Calculated properties

crystal & symmetry & method & V/N [Å³ per atom] \\
\hline
Ti4GaSn & P-6m2, #187 & r2SCAN & 17.2 \\
ZrTa3Sn2 & Fmm2, #42 & r2SCAN & 20.3 \\
BaLaAgSe3 & Pnma, #62 & r²SCAN+rVV10 & 27.8 \\
Ag2SnS2Te & Cmc2_1, #36 & PBEsol & 26.2 \\